Computed values

With r2SCAN, we obtain for Y6Ge2PS3 (space group C2/m) an Y 4d electron count per atom (filled states) of 2.0, a Ge 4s electron count per atom (filled states) of 1.3, a normalized first moment of the occupied Ge 4s projected density of states about EF of -8.21 eV, a Ge 4p electron count per atom (filled states) of 3.2, a normalized first moment of the occupied Ge 4p projected density of states about EF of -1.71 eV and a P 3p electron count per atom (filled states) of 4.0.
Calculations on Ir3CuGa4 (space group I4/mmm) with r2SCAN yield a Ga 4p electron count per atom (filled states) of 2.2 and a normalized first moment of the occupied Ga 4p projected density of states about EF of -5.16 eV.